DFT results

rhombohedral BaF₆Ti (space group R3̄m, No. 166) (uniaxial strain ε = +2.4% along [112̄0]) was studied in r2SCAN, where its lowest optical phonon at the zone centre (negative if imaginary) equals -26.88 cm⁻¹, its mean electronic relative permittivity equals 2.509 and its long-wavelength refractive index (mean over directions) equals 1.584.